Calculated properties

According to DFT-r2SCAN, K2Pd(SO4)2 (space group P-1) (at 300 K) has an isochoric heat capacity of 1.71 MJ/(m³ K).

At the MACE-MPA-0 (machine-learned potential) level, Na2TiWN4 (space group I-4) shows a shear modulus (Hill average) of 29.55 GPa, a Young's modulus (Hill average) of 74.68 GPa, an elastic constant C11 of 96.78 GPa, an elastic constant C12 of 26.18 GPa, an elastic constant C13 of 41.10 GPa and an elastic constant C33 of 66.30 GPa.

According to r2SCAN + spin-orbit coupling, holes in CaZr4O9 (space group C2/m) has a Seebeck coefficient at 600 K (doping 1e+18 per cm³) of 735 μV/K, a Seebeck coefficient at 600 K (doping 1e+19 per cm³) of 537 μV/K, a Seebeck coefficient at 600 K (doping 1e+20 per cm³) of 344 μV/K and a Seebeck coefficient at 600 K (doping 1e+21 per cm³) of 182 μV/K.

At the r2SCAN+rVV10 level, Pm-3m LaCd(110) on Im-3m Ta(110) shows a work of separation of 2.86 J/m², a shortest distance across of 2.97 Å and a contact potential of -1.79 eV.

According to HSE06 + spin-orbit coupling, AlAs0.5P0.5/GaAs0.875P0.125 on GaAs0.6875P0.3125(001) has an electron barrier from the first layer into the second of 0.272 eV, a hole barrier from the first layer into the second of -0.801 eV, a calculated first layer's gap of 2.031 eV and a calculated second layer's gap of 1.502 eV.

At the r2SCAN+U level, the NiV2Te2O10 (101) surface (space group P-1) (O-terminated, with a half-occupied layer of Te and O beneath) shows a tensile surface stress averaged over directions of -0.2 N/m.

According to vdW-DF3-opt2, an isolated sheet of Hf2Zr3Se4Te6 (space group Cm) (1 layer) has a work function of 5.1 eV.

At the DFT-HSE06 level, a neutral As vacancy (site 2 of 3) in In3Al2As5 (space group C2/m) (30-atom cell) shows a density of states within about 0.4 eV of the Fermi level of 0.255 states/eV per atom.

According to PET-OMAD-S (machine-learned potential), CuAu2Ag6Sn3 (space group C2/m) (remark: doubtful: the cell and its end members may not have kept one structure) has an energy of mixing from AuAg2Sn and CuAg2Sn in the P4/mmm structure of 3.642 meV/atom.

At the DFT-r2SCAN level, Cd(IO3)F (space group P212121) shows an energy above hull of 0.0 meV/atom, a cohesive energy of 3.04 eV/atom, a density of 5.75 g/cm³ and a formation energy with spin-orbit coupling of -1.078 eV/atom.

According to DFT-r2SCAN, Ba5GeSi2 (space group I4/mcm) has a calculated band gap of 0.0 eV.

At the DFT-PBEsol level, Ga3InN3As (space group P3m1) shows a formation energy of -0.3 eV/atom.